Within r2SCAN, brannerite-type MgV2O6 [C2/m] is found to have a bulk elastic modulus of 59 GPa.
tetragonal scandium silver silicide ScAg5Si [P4/mmm] was studied in PBEsol, where its lowest zone-center optical phonon frequency (negative if imaginary) equals 78.74 cm^-1, its 300 K lattice-scattering resistivity in the basal plane equals 17.07 μΩ-cm, its 300 K lattice-scattering resistivity along c equals 20.30 μΩ-cm, its electron-phonon coupling parameter equals 0.424 and its average distance an electron travels between collisions at room temperature equals 6.628 nm.
Within r2SCAN, orthorhombic ZrIr intermetallic [Cmcm] is found to have a lightness (L*) of 77, a CIELAB a* of 1, a CIE b* of 3 and a chroma C* of 3.
orthorhombic ScSAt [Pmmn] was studied in r2SCAN+rVV10, where its m_h* along a equals 0.17 m0, its hole effective mass along c equals 1.0 m0 and its b-axis hole effective mass equals 1.2 m0.
Within r2SCAN+rVV10, glassy (SnO2)0.76(WO3)0.198(In2O3)0.042 (remark: a learned potential made the glass) is found to have a specific heat capacity in the harmonic approximation at 500 K of 0.420 J g⁻¹ K⁻¹ and a specific heat capacity in the harmonic approximation at 600 K of 0.435 J g⁻¹ K⁻¹.
KMnSe2 [I-4m2] was studied in r2SCAN, where its lowest zone-center optical phonon frequency (negative if imaginary) equals 75.08 cm^-1.
Valence-band holes in hexagonal YbMgGa4 intermetallic [P-6m2] was studied in HSE06 + SOC, where its thermoelectric power at 900 K and a carrier density of 1e+18 cm⁻³ equals -22 μV/K, its thermoelectric power at 900 K and a carrier density of 1e+19 cm⁻³ equals -22 μV/K, its thermoelectric power at 900 K and a carrier density of 1e+20 cm⁻³ equals -22 μV/K and its thermoelectric power at 900 K and a carrier density of 1e+21 cm⁻³ equals -16 μV/K.
Within r2SCAN, tetragonal calcium palladium aluminum silicide CaPdAlSi2 [I-4m2] ((100) in-plane biaxial strain of +2.4%) is found to have a lowest zone-center optical phonon frequency (negative if imaginary) of 76.04 cm^-1.
Within r2SCAN, the (105) surface of Ba2Ag2NiO2Se2 [I4/mmm] (ending in half a plane of O over Ag, from the bulk band edges) is found to have an E_vac − E_VBM of 4.08 eV.
P63/mmc PtSn(10-11) on P4mm PbTiO3(100) was studied in r2SCAN+rVV10 (remark: this method failed a lab check: work of separation), where its work of separation per unit area equals 0.963 J m-2.
The (010) surface of RbY(SeO3)Cl2 [P-1] (ending in O over Cl) was studied in r2SCAN, where its occupied surface-state energy relative to the VBM equals 0.18 eV and its scalar surface stress ½ Tr f (positive if tensile) equals 0.5 N/m.
Within HSE06, orthorhombic CuNiSbS3 [P212121] is found to have a computed minimum direct energy gap of 1.42 eV, a computed SOC-corrected band gap of 1.40 eV and a computed minimum direct band gap with spin-orbit coupling of 1.40 eV.